Simulation summary

At the DFT (PBEsol) level, HgHfTiAg (Cmm2) shows a unit cell volume of 149.5 Å³ and a number of atoms in the cell of 8.
According to DFT (PBEsol), SrNbNO2 (Ima2) has a unit cell volume (Z = 4) of 264.0 Å³.
At the DFT (PBE) level, BiPd2I2 (bismuth palladium iodide) (R3m) shows a unit cell volume (hexagonal axes, 15 atoms) of 445.4 Å³.
At the PBE+D3(BJ) level, rock-salt AgF (Fm-3m) shows a unit cell volume of 122.6 Å³ and a number of formula units Z of 4.
According to r²SCAN+U, Li7Ni5O12 (lithium nickel oxide) (C2) has a unit cell volume of 390.2 Å³ and a number of atoms in the cell of 48.
According to r2SCAN meta-GGA, strontium subnitride (R-3m) has a unit cell volume (hexagonal axes) of 268.2 Å³ and a number of formula units Z of 3.
According to r²SCAN+rVV10, C2H8NO6P (P21/c) has a unit cell volume of 648.7 Å³ and a number of atoms in the cell of 72.
At the DFT (PBEsol) level, AlGa3S4 (C2) shows a unit cell volume of 328.9 Å³ and a number of formula units Z of 2.
At the HSE06 hybrid DFT level, AgCd2AlS4 (I-42m) shows a unit cell volume (16 atoms) of 374.7 Å³ and a volume per atom of 23.42 Å³.
At the DFT (PBEsol) level, AlV3O6 (aluminum vanadium oxide) (Pm) shows a unit cell volume (Z = 1) of 99.38 Å³.
At the DFT (PBEsol) level, intermetallic PtPdCoNi (Imma) shows a unit cell volume of 204.5 Å³ and a number of atoms in the cell of 16.
According to HSE06 hybrid DFT, Au2Ag2SnSb (gold silver tin antimonide) (I4mm) has a unit cell volume (Z = 2) of 247.6 Å³.
According to PET-OMat-S (machine-learned potential), ordered InP0.4As0.6 (I-4m2) has a unit cell volume of 566.7 Å³ and a number of atoms in the cell of 20.
At the WC level, intermetallic HfAu2 (I4/mmm) shows a unit cell volume of 108.1 Å³ and a number of formula units Z of 2.
According to r2SCAN meta-GGA, Ba2MgGa3 (P6/mmm) has a unit cell volume (Z = 2) of 375.2 Å³.
At the r2SCAN meta-GGA level, V6Bi3Sb (vanadium bismuth antimonide) (R3m) shows a unit cell volume (hexagonal axes, Z = 3) of 560.6 Å³.
According to DFT (PBE), intermetallic Fe2Co3Ni3 (P-4m2) has a unit cell volume (8 atoms) of 88.47 Å³.
According to r²SCAN+rVV10, CsRbCu2Se2 (P21/m) has a unit cell volume of 402.7 Å³ and a number of formula units Z of 2.
At the r²SCAN+D4 level, alpha-Hg3K2S8Sn2 shows a unit cell volume of 1650 Å³ and a number of formula units Z of 4.
According to r2SCAN meta-GGA, VWSn2 (I4mm) has a unit cell volume (Z = 2) of 158.1 Å³.
According to PBE+D3(BJ), AuClPSb (P3m1) has a unit cell volume (Z = 2) of 191.4 Å³.
At the PET-MAD-S 1.6 (machine-learned potential) level, BrFNa2 (Pmmn) shows a unit cell volume (Z = 2) of 154.3 Å³.
At the r2SCAN meta-GGA level, intermetallic Ba2ZnIn3 (Cm) shows a unit cell volume (Z = 2) of 372.6 Å³.
According to PET-MAD-S 1.6 (machine-learned potential), La3PtCu (C2/m) has a unit cell volume of 569.2 Å³ and a number of atoms in the cell of 20.